According to r²SCAN, CaLaZn4 [F-43m] has a colour CIELAB (L*) of 87, a colour CIELAB (a*) of -2, a colour CIELAB (b*) of 2 and a colour CIELAB (C*) of 3.

At the r²SCAN level, Ru3Sn7 [Im-3m, cubic] shows a mean linear thermal expansion at 300 K of 10.0 ppm/K, a mean linear thermal expansion from 300 to 1000 K of 10.3 ppm/K, a fully quasi harmonic thermal expansion at 300 K of 10.6 ppm/K, a mean Gruneisen parameter at 300 K of 1.83, a thermal pressure at 300 K of 3.5 MPa/K and a zero point swelling of 0.31 % of volume.

According to GGA-PBEsol, Y2Zn2AsSbO2 [P4mm, tetragonal] has a lowest optical phonon at the zone centre (negative if imaginary) of 57.60 cm⁻¹ and a lattice thermal conductivity across the c axis at 300 K of 3.732 W/(m K).

At the r²SCAN level, Pt7Ge2Sb [I4/mmm] shows a permittivity at 633 nm (ε1) of -6.9 and a permittivity at 633 nm (ε2) of 23.

At the r²SCAN level, Ti3ZnN [Cmcm, orthorhombic] shows a colour CIELAB (L*) of 76, a colour CIELAB (a*) of 3, a colour CIELAB (b*) of 3 and a colour CIELAB (C*) of 4.

According to GGA-PBEsol, IrNi5 [Cmmm] has a magnetic moment of 0.53 μB per atom.

According to SOGGA, ScIn2N3 [P-3m1, trigonal] has a lowest optical phonon at the zone centre (negative if imaginary) of 108.8 cm⁻¹.

According to r²SCAN, Mg4Pd2PtAu [R-3m, rhombohedral] has a mean interband ε2 from 800 to 2500 nm of 23.

At the r²SCAN level, the (40-3) surface of Fe8Co2Ga [C2/m] shows a surface energy of 2.41 J/m².

At the r²SCAN level, Ti4TaSi5 [P4/mmm] shows a reflectance at 589 nm of 67.52 %, a refractive index at 589 nm of 2.311, an extinction coefficient at 589 nm of 4.183, a refractive index at 193 nm of 1.837 and an extinction coefficient at 193 nm of 2.742.

At the r2SCAN+rVV10 level, Na2CdSe2 [P3m1, trigonal] shows an electron mass (in the ab plane) of 0.14 m_e and an electron mass (along c) of 0.17 m_e.

At the r2SCAN and HSE06 level, Gd3GaO6 [Cmc2_1, orthorhombic] shows an elastic constant (C11) of 246 GPa, an elastic constant (C12) of 82.8 GPa, an elastic constant (C13) of 94.9 GPa, an elastic constant (C22) of 236 GPa, an elastic constant (C23) of 94.1 GPa and an elastic constant (C33) of 289 GPa.